DFT results

DFT (PBE) predicts that TiVRu2 (space group No. 225) has a cell volume V (16 atoms) of 225.1 Å³.

DFT (r2SCAN) predicts that RbBF4 (space group Pnma) has a unit cell volume (Z = 4) of 363.1 Å³.

PET-OMat-S (machine-learned potential) gives TiZrAg (space group I4mm) a cell volume V (6 atoms) of 116.5 Å³.

DFT (r2SCAN) predicts that RhFe (space group No. 141) has a unit cell volume of 107.2 Å³ and a number of formula units Z of 4.

DFT (r2SCAN) predicts that VFe2Pt (space group P4/mmm) has a cell volume V (4 atoms) of 52.56 Å³.

DFT (r2SCAN) predicts that K2NaAlO3 (space group No. 67) has a unit cell volume (28 atoms) of 424.8 Å³.

DFT (PBEsol) gives PbHgTe2 (space group No. 5) a cell volume V of 722.9 Å³ and a number of atoms in the cell of 24.

DFT (r2SCAN) gives calcium tungstate (space group No. 13) a unit cell volume (12 atoms) of 154.3 Å³.